DFT results

r²SCAN gives MnFe2F9 in C2/m (remark: another spin order may be lower) a total moment μ_tot of 14.00 μB per formula unit.
r²SCAN+U predicts that Cs2FeVO5 in Ima2 has a total spin moment of 0.00 μB per formula unit.
HSE gives Zn3BeO4 in Pmn21 a net magnetic moment of 0.00 μB per formula unit.
r²SCAN predicts that LuCo2F8 in I-42m has a total spin moment of 0.00 μB/formula unit.
r²SCAN gives Heusler Au2MnAl a net magnetic moment of 4.13 μB per formula unit.
r²SCAN predicts that CaNi4B4 in P42/n has a total spin moment per formula unit of 0.00 μB.
r²SCAN gives Ca3MoO5 in P63/mmc (remark: the magnetic order is undecided) a magnetic moment of 0.00 μB/formula unit.
HSE predicts that Cu2InAlSeS3 in P1 has a total moment μ_tot of 0.00 μB per formula unit.
r²SCAN gives LiTaWO6 in Immm a magnetic moment of 0.00 μB/formula unit.
r²SCAN+rVV10 predicts that Li2SnF6 in P-31m has a total magnetic moment per formula unit of 0.00 μB.
HSE gives BaCoO3 in Cmcm (remark: other calculations of this phase find no net moment) a magnetic moment of 3.0 μB/formula unit.
r²SCAN+rVV10 gives NaAuNpSe3 in Cmcm a total spin moment of 3.0 μB per formula unit.
BLYP+U predicts that manganese(II) selenate (MnSeO4) in Cmcm (remark: other calculations of this phase find no net moment) has a net magnetic moment of 5.00 μB/formula unit.
GGA-PBEsol predicts that Ti21N23 in P4/mmm has a total spin moment of 0.00 μB/formula unit.
r²SCAN predicts that LaRuGe in P4/nmm has a total spin moment of 0.00 μB/formula unit.
r²SCAN gives FeGa4Al in I4/mcm a total magnetic moment of 1.67 μB/formula unit.
r²SCAN gives GdCo3Be2 in P6/mmm a net magnetic moment of 4.72 μB per formula unit.
r²SCAN+rVV10 gives PdGeAs2 in R-3 a magnetic moment of 0.00 μB per formula unit.
r²SCAN predicts that Na2MgBeF6 in Fm-3m has a magnetic moment of 0.00 μB per formula unit.
r²SCAN+rVV10 gives silver tin diselenide (AgSnSe2) in R-3m a net magnetisation per formula unit of 0.00 Bohr magnetons.
r²SCAN gives FeGaTeO6 in P-31c a total moment μ_tot of 0.00 μB per formula unit.
r²SCAN+rVV10 predicts that Y8CoPd7Sb8 in F-43m has a total magnetic moment per formula unit of 0.00 μB.
HSE gives monoclinic calcium pyroniobate a net magnetic moment of 0.00 μB/formula unit.
r²SCAN predicts that ZrTi2GeSi5 in Cmcm has a magnetic moment of 0.00 μB per formula unit.
r²SCAN+rVV10 predicts that Ba4SbAsO in I4mm has a total moment μ_tot of 0.00 μB per formula unit.
HSE predicts that EuNi2Sb2 in I4/mmm (remark: other calculations of this phase find no net moment) has a total spin moment of 7.02 μB per formula unit.
r²SCAN0 predicts that BaVO3Br in Pnma has a total magnetic moment per formula unit of 0.00 μB.
r²SCAN gives Ba2HfMnO6 in Fm-3m (remark: not the ground state) a magnetic moment of 3.0 μB per formula unit.
DFT-LDA gives AgCo5Sn2 in Pm (remark: another spin order may be lower) a magnetic moment of 4.43 μB/formula unit.
r²SCAN gives GaAl3P4 in P3m1 a total magnetic moment of 0.00 μB/formula unit.
HSE predicts that Li9Mg2CoO3 in P-3m1 (remark: another spin order may be lower) has a net magnetisation per formula unit of 1.14 Bohr magnetons.
r²SCAN+U gives Sr2V3O8 in C2/m a total magnetic moment of 3.00 μB per formula unit.